| formula | symmetry | functional | energy spacing of the two uppermost valence bands [eV] |
|---|---|---|---|
| triclinic RhSi3As2 | P1 | DFT-r2SCAN | 0.45 |